Calculated properties

At the r2SCAN+D4 level, Sb2Te (P-3m1) shows a total magnetic moment per formula unit of 0.00 μB.
According to revTPSS, CoRhCl6 (R-3) (remark: another spin order may be lower) has a total spin moment of 3.89 μB/formula unit.
At the DD-r2SCANH level, Cs2MnF2Cl4 (No. 139) (remark: other calculations of this phase find no net moment) shows a magnetic moment of 3.00 μB/formula unit.
According to PBEsol, VIrB (No. 62) has a total spin moment per formula unit of 0.00 μB.
According to r2SCAN, V3Cu4 (No. 139) has a magnetic moment of 0.00 μB/formula unit.
At the r2SCAN level, K12BiNb3O16 (R3m) shows a net magnetic moment of 0.00 μB per formula unit.
At the r2SCAN level, HfCd (No. 129) shows a magnetic moment of 0.00 μB per formula unit.
According to r2SCAN+rVV10, YCr2NbS6 (No. 148) has a net magnetic moment per formula unit of 8.0 μB.
According to HSE06, NbCrPt14 (P-1) (remark: another spin order may be lower) has a total spin moment per formula unit of 2.43 μB.
According to HSE06, Na2CdGeS4 (No. 31) has a total spin moment per formula unit of 0.00 μB.
At the r2SCAN level, Hf3Fe2Si3 (No. 63) shows a total magnetic moment per formula unit of 0.00 μB.
At the r2SCAN+rVV10 level, LaSbN2 (C2/c) shows a magnetic moment of 0.00 μB per formula unit.